First-principles data

When orthorhombic BaZnOSe (#63) is calculated with r2SCANh, the total spin moment is 0.00 μB/formula unit.
When monoclinic Ga11ZrO18 (#8) is calculated with r²SCAN, the total spin moment is 0.00 μB/formula unit.
When monoclinic LiGaSi2Se6 (#9) is calculated with HSEsol, the total spin moment is 0.00 μB/formula unit.
When tetragonal Zn2SnSiAs4 (#82) is calculated with r2SCAN+rVV10, the total spin moment is 0.00 μB/formula unit.
We ran HSE12 on tetragonal LaEuPo2 (#123) (remark: another spin order may be lower) and found that its total spin moment is 7.02 μB/formula unit.
We ran r²SCAN on lacunar spinel AlV4S8 (#216) and found that its total spin moment is 5.00 μB/formula unit.
When tetragonal Mn7O8(AsO4) (#115) is calculated with r²SCAN (remark: the magnetic order is undecided), the total spin moment is 30.0 μB/formula unit.
We ran HISS on tetragonal U2Ir2Sn (#127) (remark: other calculations of this phase find no net moment) and found that its total spin moment is 4.36 μB/formula unit.
We ran r²SCAN on tetragonal Ti4Pt2C3 (#123) and found that its total spin moment is 0.00 μB/formula unit.
We ran r2SCAN+rVV10 on α-molybdenum(III) chloride (#12) and found that its total spin moment is 0.00 μB/formula unit.
We ran r²SCAN on Li2DyVO4 (Cmmm) (remark: 4f moments left out) and found that its total spin moment is 0.00 μB/formula unit.
When orthorhombic Nb2Mo2O11 (#44) is calculated with r²SCAN, the total spin moment is 0.00 μB/formula unit.
We ran r²SCAN on tetragonal FeCoSn4 (#97) (remark: other calculations of this phase find no net moment) and found that its total spin moment is 3.24 μB/formula unit.
We ran optB88-vdW on rhombohedral MnFe2Ni (#166) (remark: another spin order may be lower) and found that its total spin moment is 8.80 μB/formula unit.
We ran r²SCAN on tetragonal AgBa2O4 (#139) and found that its total spin moment is 0.00 μB/formula unit.
When Li2BaSiSe4 (I-42m) is calculated with r2SCAN+rVV10, the total spin moment is 0.00 μB/formula unit.
We ran r²SCAN on La3RhPtAu4 (Amm2) and found that its total spin moment is 0.00 μB/formula unit.
When tetragonal Fe2CoNi (#123) is calculated with WC, the total spin moment is 7.89 μB/formula unit.
When monoclinic Li3La5Ti6Nb2O26 (#3) is calculated with r2SCANh, the total spin moment is 0.00 μB/formula unit.
When tetragonal Rh2WO6 (#136) is calculated with r2SCANh, the total spin moment is 0.00 μB/formula unit.
We ran r2SCAN+D4 on C4N4Se (P21/m) and found that its total spin moment is 0.00 μB/formula unit.
When tetragonal CaMnIrGe2 (#119) is calculated with BLYP (remark: other calculations of this phase find no net moment), the total spin moment is 2.54 μB/formula unit.
We ran r2SCAN+rVV10 on tetragonal Pb3ZrO5 (#129) and found that its total spin moment is 0.00 μB/formula unit.
When triclinic copper(II) niobate (#2) is calculated with PBEsol+SOC (remark: not the ground state), the total spin moment is 1.00 μB/formula unit.
We ran r2SCAN+U on cubic lithium iron dioxide (#227) and found that its total spin moment is 5.0 μB/formula unit.
When Bi2O3 (P-421c) is calculated with HSE, the total spin moment is 0.00 μB/formula unit.
We ran r2SCAN+rVV10 on cubic Cs2NaSbF6 (#225) and found that its total spin moment is 0.00 μB/formula unit.
When monoclinic KSiHS (#12) is calculated with r2SCAN+rVV10, the total spin moment is 0.00 μB/formula unit.
When monoclinic Ti4In5Al2 (#10) is calculated with r²SCAN, the total spin moment is 0.00 μB/formula unit.
When monoclinic Zr4PS5 (#12) is calculated with r²SCAN, the total spin moment is 0.00 μB/formula unit.
We ran r²SCAN on monoclinic Ca4Ni3O10 (#12) and found that its total spin moment is 0.00 μB/formula unit.
We ran r²SCAN on tetragonal LaSc18Hf5N24 (#139) and found that its total spin moment is 0.00 μB/formula unit.